## Au3AgCa2Ge4 (space group P-4m2)
r²SCAN results
energy above the convex hull: 75 meV atom⁻¹
cohesive energy (E_coh): 3.70 eV/atom
density of states at the Fermi level: 0.33 per eV per atom
unenhanced Sommerfeld coefficient γ: 7.8 mJ/(mol K²)
density: 8.64 g cm⁻³
E_form (SOC): -0.431 eV/atom